First-principles data

| Crystal | Space group | System | Functional | Remark | Result |
|---|---|---|---|---|---|
| SrSnO$_3$(001) [Pnma] on a LaTaO$_4$(100) [P2$_1$/c] substrate | - | - | r2SCAN+rVV10 | - | W$_{sep}$ 1.34 J/m2; minimum interfacial distance 2.41 Å; interfacial dipole 0.0375 eV |
| InTeSe | No. 14 | - | r2SCAN+rVV10 shifted to the HSE06 gap | - | calculated offset of the absorption onset above the band gap 0.19 eV; direct absorption onset at α = 10 μm⁻¹ 1.74 eV; limiting efficiency of a 0.5-micrometre-thick solar cell based on the direct absorption spectrum 26.7 % |
| amorphous 38.6La$_2$O$_3$-48.5TiO$_2$-12.9Al$_2$O$_3$ (mol%) | - | - | r²SCAN | a learned potential made the glass | DC dielectric constant 22.197 |
| C$_7$H$_5$N$_4$Tl | No. 15 | - | r2SCAN+rVV10 | - | 11 component of the elastic stiffness tensor in Voigt notation 25.6 GPa; 12 component of the elastic stiffness tensor in Voigt notation 14.2 GPa; 13 component of the elastic stiffness tensor in Voigt notation 16.1 GPa; 22 component of the elastic stiffness tensor in Voigt notation 20.3 GPa; 23 component of the elastic stiffness tensor in Voigt notation 12.7 GPa; 33 component of the elastic stiffness tensor in Voigt notation 25.0 GPa |
| Sn$_2$AuLa | No. 129 | - | r²SCAN | - | mass per unit volume 9.01 g/cm3; energy above the convex hull of competing phases 89 meV atom⁻¹; energy of cohesion 4.10 eV atom⁻¹; D(E$_F$) 0.43 per eV per atom |
| Sn$_2$AuS | No. 166 | - | r²SCAN | - | electronic density of states at the Fermi level N(E$_F$) 0.39 per eV per atom |
| AuPd$_9$Zr$_2$ | No. 123 | - | r²SCAN | - | calculated band-gap energy 0.00 eV |
| Y3Au3Sb4 | I-43d | - | HSE06 | - | calculated min. direct gap 1.13 eV |
| alpha-indium(I) chloride | No. 198 | on the r2SCAN+rVV10 structure | r2SCAN0 | - | calculated band-gap energy 3.43 eV |
| CuCo$_7$TeO$_{32}$S$_7$ | No. 1 | - | r2SCAN+U | - | highest magnetic moment on any atom 2.63 Bohr magnetons; μ_0M_s 0.00 T; energy gain of the FM state over the most stable alternative spin configuration -8 meV per magnetic atom |
| aragonite-type strontium carbonate | - | F-for-O substitution, site 4c at 0.1 0.25 0.59 | r2SCAN with HSE06 band edges | further charges may be stable | E(+1/0) - E$_{VBM}$ 3.37 eV; E$_{CBM}$ - E(+1/0) 3.07 eV; E(0/-1) - E$_{VBM}$ 3.38 eV; E$_{CBM}$ - E(0/-1) 3.06 eV |
| LiMn(AsO4)(CO3) | P21 | - | r2SCAN+U | - | EFG tensor eigenvalue V$_{zz}$ for Li -0.155 ×10²¹ V/m²; lithium electric field gradient (EFG) asymmetry parameter 0.67; absolute value of eQV_zz/h at the lithium nucleus 0.150 MHz; highest nuclear quadrupole resonance frequency of lithium 0.080 MHz; EFG tensor eigenvalue V$_{zz}$ for Mn 0.88 ×10²¹ V/m²; manganese electric field gradient (EFG) asymmetry parameter 0.35 |
| Li4NI | P4/nmm | - | PET-OMAD-S+D3(BJ) (machine-learned potential) | without LO-TO splitting | maximum zone-center phonon frequency (no LO-TO splitting) 727 1/cm |
| Ce2N2Te | P-3m1 | - | MGGAC | - | hole effective mass (harmonic mean over directions) 0.879 m_e |
| RhW | No. 123 | - | LDA | - | lowest ω$_{opt}$(Γ) (< 0 if imaginary) 142.1 1/cm |
| (11-2) Ca$_2$SrBa$_3$Te$_6$ surface | No. 12 | Ca2SrBa3Te6 termination above Ca2SrBa3Te6, from the bulk band edges | r2SCAN+rVV10 | - | surface ionization energy 4.57 eV |
| HgZn2S3 | Fdd2 | - | r²SCAN | - | 44 component of the elastic stiffness tensor in Voigt notation 38.1 GPa; 55 component of the elastic stiffness tensor in Voigt notation 38.3 GPa; 66 component of the elastic stiffness tensor in Voigt notation 16.3 GPa |
| SnMn$_5$O$_8$ | No. 1 | - | r2SCAN+U | - | conduction-band effective mass 0.80 m_e |
| Au$_3$LaSi | No. 107 | - | r²SCAN | - | mass per unit volume 12 g/cm3 |
| MnZnSi$_2$O$_6$ | No. 15 | - | r2SCAN+U shifted to the HSE06 gap | - | direct absorption onset at α = 1 μm⁻¹ 5.45 eV; calculated offset of the absorption onset above the band gap 1.45 eV; direct absorption onset at α = 10 μm⁻¹ 7.04 eV; direct optical absorption coefficient α at λ = 589 nm 0.00 per μm; limiting efficiency of a 0.5-micrometre-thick solar cell based on the direct absorption spectrum 0.0 % |
| ZnAu$_2$GeTe$_4$ | No. 82 | - | BEEF-vdW | - | atomic volume 31.8 Å³/atom |
| Ta$_2$Y$_2$C$_3$ | No. 12 | - | r²SCAN | - | Im ε$_{inter}$ at ħω = 0.5 eV 26; Im ε$_{inter}$ at ħω = 0.75 eV 18; Im ε$_{inter}$ at ħω = 1 eV 15; Im ε$_{inter}$ at ħω = 1.25 eV 15; Im ε$_{inter}$ at ħω = 1.5 eV 15; Im ε$_{inter}$ at ħω = 2 eV 15 |
| ZnAsP | No. 156 | on the lattice of ZnSbP | HSE06 | - | density of states N(E) averaged over approximately E$_F$ ± 0.2 eV 0.294 states/eV per atom; average electron speed at the Fermi level 8.528 10⁵ m/s |
| C7H13Cl2N3OPt | P-1 | - | r2SCAN+rVV10 | - | energy above the convex hull 158 meV atom⁻¹; energy of cohesion 4.42 eV atom⁻¹; mass per unit volume 2.57 g/cm3; formation energy per atom including spin-orbit coupling -0.329 eV atom⁻¹ |
| Rh$_4$YP$_2$ | No. 136 | - | r²SCAN | - | volume-normalized absorption cross section of a small nanosphere in water (400–700 nm) 17 μm²/μm³; volume-normalized absorption cross section of a small nanosphere in water (700–1350 nm) 4.0 μm²/μm³ |
| Ga$_2$Se$_5$ | No. 87 | - | LDA | - | hole effective mass (harmonic mean over directions) 0.524 m_e; modulus of rigidity (Hill average) 25.36 GPa; E$_{VRH}$ 59.34 GPa; elastic constant C$_{11}$ 63.98 GPa; elastic constant C$_{12}$ -3.07 GPa; elastic constant C$_{13}$ 15.87 GPa |
| Cd$_2$Si$_2$AsP$_3$ | No. 5 | - | an optimally tuned hybrid (PBE-based) | - | SR exact-exchange weight from optimal tuning 22.5 %; spread of the Wannier function used for tuning 3.23 Å² |
| ordered Zn$_{0.5}$Cd$_{0.5}$Br$_2$ | No. 17 | - | PET-MAD-S 1.6 (machine-learned potential) | - | lowest ω$_{opt}$(Γ) (< 0 if imaginary) 26.34 1/cm |
| Ni$_3$Co$_2$Th | No. 65 | - | PBEsol+DMFT at 600 K with a fixed double counting | - | smaller of the magnetic-ion shares of the valence and conduction band edge states in DMFT, taken as 0 when no gap exists or a wide band sets it 0.00 %; mean persistent Co moment (DMFT) 0.64 Bohr magnetons |
| α-FeSi2 on ZnS(001) | - | - | r2SCAN with HSE06 band edges | this method failed a lab check: a barrier's change between two contacts on one III–V crystal; this method failed a lab check: a barrier's change between two nitrides or other such compounds on Si or Ge | n-type barrier height 1.48 eV; p-type barrier height 1.88 eV |
| Ni$_7$Fe | No. 187 | - | PBEsol | - | incompressibility 226 GPa |
| BiSnPt$_2$Ba | No. 11 | - | r2SCAN+rVV10 | - | 44 component of the elastic stiffness tensor in Voigt notation 19.1 GPa; 55 component of the elastic stiffness tensor in Voigt notation 31.6 GPa; 66 component of the elastic stiffness tensor in Voigt notation 25.6 GPa; 15 component of the elastic stiffness tensor in Voigt notation 5.5 GPa; 25 component of the elastic stiffness tensor in Voigt notation -8.9 GPa; 35 component of the elastic stiffness tensor in Voigt notation 2.6 GPa |